Computed values

Pd3P (Pnma) | DFT (r2SCAN) (remark: metallic, and in good metals electrons carry most of the heat) | carrier thermal conductivity LσT at 300 K calculated with PBEsol 21 W/(m·K) | B/G ratio 4.47 | longitudinal speed of sound 4.59 km/s | transverse elastic wave velocity v_t 1.91 km/s | Debye sound velocity v_D 2.16 km/s | T_Debye 263 K | minimum lattice thermal conductivity 0.78 W/(m·K)
tetragonal SmPd2Ge2 (#139) | DFT (r2SCAN) (remark: metallic, and in good metals electrons carry most of the heat) | electronic contribution to the thermal conductivity at 300 K (Wiedemann–Franz law) 36 W/(m·K) | B/G ratio 2.79 | longitudinal speed of sound 4.45 km/s | transverse elastic wave velocity v_t 2.19 km/s | Debye sound velocity v_D 2.46 km/s | T_Debye 277 K | minimum lattice thermal conductivity 0.70 W/(m·K)
rhombohedral Ca2PdZn3 (#166) | DFT (r2SCAN) (remark: metallic, and in good metals electrons carry most of the heat) | electronic contribution to the thermal conductivity at 300 K (Wiedemann–Franz law) 45 W/(m·K) | B/G ratio 2.22 | longitudinal speed of sound 4.38 km/s | transverse elastic wave velocity v_t 2.32 km/s | Debye sound velocity v_D 2.59 km/s | T_Debye 289 K | minimum lattice thermal conductivity 0.70 W/(m·K)
monoclinic NbTe2 (#12), at 300 K | r²SCAN+rVV10 (remark: metallic, and in good metals electrons carry most of the heat; the lattice part leaves out scattering by electrons, so may be too high) | PBEsol+SOC carrier thermal conductivity LσT at 300 K 7.5 W/(m·K) | lattice contribution to the thermal conductivity parallel to a 2.7 W/(m·K) | LTC along the b-axis 6.8 W/(m·K) | κ_lat (c axis) 3.9 W/(m·K) [experiment: thermal conductivity 0.019 W/(cm K) (ceramic, 300 K, sintered bar)]
CsCl-type RuSi, at 300 K | DFT (r2SCAN) (remark: metallic, and in good metals electrons carry most of the heat; the lattice part leaves out scattering by electrons, so may be too high) | electronic contribution to the thermal conductivity at 300 K (Wiedemann–Franz law) 160 W/(m·K) | κ_lat 20 W/(m·K) | k_L (no isotope scattering) 21 W/(m·K) | phonon thermal conductivity for a grain size of 100 nm 15 W/(m·K) | lattice thermal diffusivity α_L 6.6 mm²/s | constant-volume heat capacity 2.95 MJ/(m³ K) | anharmonic linewidth/frequency (heat-capacity-weighted, %) 1.3
tetragonal SrZrPt2 (#123) | DFT (r2SCAN) (remark: metallic, and in good metals electrons carry most of the heat) | carrier thermal conductivity LσT at 300 K calculated with PBEsol 43 W/(m·K) | B/G ratio 2.50 | longitudinal speed of sound 3.69 km/s | transverse elastic wave velocity v_t 1.88 km/s | Debye sound velocity v_D 2.11 km/s | T_Debye 225 K | minimum lattice thermal conductivity 0.53 W/(m·K)
B2 ScZn | DFT (r2SCAN) (remark: metallic, and in good metals electrons carry most of the heat) | electronic contribution to the thermal conductivity at 300 K (Wiedemann–Franz law) 36 W/(m·K) | B/G ratio 1.64 | longitudinal speed of sound 5.50 km/s | transverse elastic wave velocity v_t 3.19 km/s | Debye sound velocity v_D 3.54 km/s | T_Debye 399 K | minimum lattice thermal conductivity 0.95 W/(m·K)
NiAs-type AlAs (#194), at 300 K | DFT (r2SCAN) (remark: metallic, and in good metals electrons carry most of the heat; the lattice part leaves out scattering by electrons, so may be too high) | electronic contribution to the thermal conductivity at 300 K (Wiedemann–Franz law) 19 W/(m·K) | κ_lat 4.5 W/(m·K) | k_L (no isotope scattering) 4.5 W/(m·K) | phonon thermal conductivity for a grain size of 100 nm 3.7 W/(m·K) | lattice thermal diffusivity α_L 2.1 mm²/s | constant-volume heat capacity 2.13 MJ/(m³ K) | anharmonic linewidth/frequency (heat-capacity-weighted, %) 4.6 [experiment: AlAs (F-43m): thermal conductivity 84 W/(m K) (bulk, approximate value)]